DFT results

We ran r²SCAN on the (10-11) surface of 1H-CaAlSi (P-6m2) (remark: on the Al side of (10−11), next to Al) and found that its energy of H2's fragments side by side in r2SCAN is -1.17 eV.